r2SCAN predicts that ordered Ta$_{0.5}$Nb$_{1.5}$Ni (Amm2, No. 38) (biaxially strained by -2.4% in the (100) plane) has a first-shell Ni bond distance (max.) of 2.769 Å and an ε$_⊥$ (normal to the (100) plane) of 4.051 %.